Task: estimate the r²SCAN+U result for BaGd₂NiO₅ in Immm.
Answer: net magnetisation per formula unit 0.00 μB

Q: What does r²SCAN+U give for NiWO4 in P2/c?
A: The magnetic moment is 0.00 μB/formula unit.

Task: estimate the r²SCAN+rVV10 result for In₂Se₅ in C2.
Answer: total magnetic moment 0.00 μB/formula unit

Task: estimate the HSE06 result for CuAl₃Sb₂Te₂ in P4̄m2.
Answer: total spin moment 0.00 μB/formula unit